Simulation summary

The (100) surface of Zn₂Ni₃O₈ [C2/m] (top layer Zn, then 4 O) was studied in r2SCAN+U, where its surface energy per unit area equals 0.65 J m-2.
The (110) surface of MgYNiCu [F-43m] (6.9 Å film) was studied in SevenNet-l3i5 (machine-learned potential), where its surface energy per unit area equals 0.80 J m-2.
The (0001) surface of Ca₃PbSe₄ [R-3m] was studied in r²SCAN, where its surface energy per unit area equals 0.41 J m-2.
Within r2SCAN+rVV10, the (103) surface of Sr₂AlSbO₆ [I4/m] is found to have a surface energy per unit area of 1.74 J m-2.
The (010) surface of Mn₅Ga [Cmmm] was studied in r²SCAN, where its surface energy per unit area equals 1.65 J m-2.
Within r²SCAN, the (116) surface of Mn₅Ga₂Si [I4/mmm] is found to have a surface energy per unit area of 1.62 J m-2.
Within r²SCAN, the (011) surface of Mg₄₀Zn₇GeN₃₂ [Imm2] is found to have a surface energy per unit area of 1.03 J m-2.
The (100) surface of ZrTaC₂ [P4/nmm] (slab thickness = 6.4 Å) was studied in r²SCAN, where its surface energy per unit area equals 3.36 J m-2.
Within HSE, the (11-20) surface of Sr₂CuGa [R3m] (slab thickness = 8.7 Å) (remark: doubtful: it includes the strain energy of another functional's geometry) is found to have a surface energy per unit area of 0.62 J m-2.
The (10-11) surface of Ru₃B₂ [P6₃/mmc] was studied in r²SCAN, where its surface energy per unit area equals 2.85 J m-2.
The (110) surface of Mn₂Cu [I4/mmm] was studied in r²SCAN, where its surface energy per unit area equals 1.72 J m-2.
The (20-3) surface of Y₄Hf₅N₁₀ [C2/m] was studied in r²SCAN, where its surface energy per unit area equals 1.42 J m-2.
The (110) surface of rock-salt lead telluride (slab thickness = 9.1 Å) was studied in GGA-PBEsol, where its surface energy per unit area equals 0.32 J m-2.
The (110) surface of Heusler ScPd₂In (slab thickness = 9.2 Å) was studied in r²SCAN, where its surface energy per unit area equals 1.23 J m-2.
The (001) surface of W₃Te₂S₁₂ [P1] was studied in r2SCAN+D4, where its surface energy per unit area equals 0.11 J m-2.
Within r²SCAN, the (11-22) surface of Na₂Cd₃SnO₆ [P3₁12] is found to have a surface energy per unit area of 0.94 J m-2.
Within r²SCAN, the (110) surface of Sr₃Ir₄Sn₄ [I-43m] (top layer a half layer of Sr, then Sn) is found to have a surface energy per unit area of 1.12 J m-2.
The (010) surface of FeGaAl [Pmmm] (ending in half a plane of Ga over FeAl) was studied in r²SCAN, where its surface energy per unit area equals 1.54 J m-2.
Within r2SCAN+rVV10, the (212) surface of InPb₂Bi [P4/mmm] (remark: perhaps lowered by a distortion) is found to have a surface energy per unit area of 0.44 J m-2.
The (010) surface of AgCd₂InS₄ [Cm] was studied in r²SCAN, where its surface energy per unit area equals 0.41 J m-2.
The (11-20) surface of SrCuP [P-6m2] (slab thickness = 18.2 Å) was studied in r2SCAN-L (remark: doubtful: it includes the strain energy of another functional's geometry), where its surface energy per unit area equals 0.92 J m-2.
Within r2SCAN+rVV10, the (211) surface of ordered Mg₀.₅Hg₀.₅SnP₂ [I-4] is found to have a surface energy per unit area of 0.80 J m-2.
Within r²SCAN, the (100) surface of NaZn2Al4 [Cmmm] is found to have a surface energy per unit area of 0.81 J m-2.
The (102) surface of LuRuGe [Pnma] was studied in r²SCAN, where its surface energy per unit area equals 1.59 J m-2.
The (20-1) surface of Ni₃ZnB₂ [C2/m] (top layer B, then Ni) was studied in r²SCAN, where its surface energy per unit area equals 2.32 J m-2.
The (01-15) surface of LuScVFe₃ [R3m] was studied in r²SCAN, where its surface energy per unit area equals 2.01 J m-2.
The (011) surface of cobalt monogermanide [P2₁/c] was studied in r²SCAN, where its surface energy per unit area equals 1.14 J m-2.
The (041) surface of SbC₂N₂F₅ [Cmcm] was studied in r2SCAN+rVV10, where its surface energy per unit area equals 0.17 J m-2.
The (001) surface of orthorhombic CaZrO3 [Pnma] (8.3 Å film) was studied in rigid-ion Morse (force field), where its surface energy per unit area equals 1.97 J m-2.
Within HSEsol, the (110) surface of Ti₄Nb₄Ir [I4/mmm] (slab thickness = 13.6 Å) (remark: doubtful: it includes the strain energy of another functional's geometry) is found to have a surface energy per unit area of 2.42 J m-2.
The (101) surface of LiAl₅Sb₄Te₂ [C2] was studied in r2SCAN+rVV10, where its surface energy per unit area equals 0.64 J m-2.
The (103) surface of KNa₃InGa₃BiSb₁₅ [Pm] was studied in r2SCAN+rVV10 (remark: may be polar), where its surface energy per unit area equals 0.57 J m-2.